Calculations on monoclinic TiK3Cl6 (P2_1/c, #14) with r2SCAN+U+rVV10 yield a total magnetic moment per formula unit of 1.0 μB.
Calculations on monoclinic Hg3SeS2 (Cc, #9) with DFT-r2SCAN yield a magnetic moment of 0.00 μB/formula unit.
Calculations on orthorhombic FeNa2Br4 (Cmmm, #65) with r2SCAN+U yield a net magnetic moment of 0.00 μB per formula unit.
With DFT-r2SCAN, we obtain for monoclinic Mn17Zr2 (Cm, #8) a net magnetic moment of 0.00 μB/formula unit.
With r2SCAN+rVV10, we obtain for cubic SnCd7Te8 (F-43m, #216) a total magnetic moment per formula unit of 0.00 μB.
With DFT-PBE, we obtain for cubic TlCa2Li (Fm-3m, #225) a net magnetic moment of 0.00 μB per formula unit.
With r2SCAN+D4, we obtain for Bi2GeSe4 (R-3m) a net moment per formula unit of 0.00 μB.
Calculations on tetragonal VP2H8Br6 (I4/m, #87) with r2SCAN+rVV10 yield a net moment of 1.00 μB/formula unit.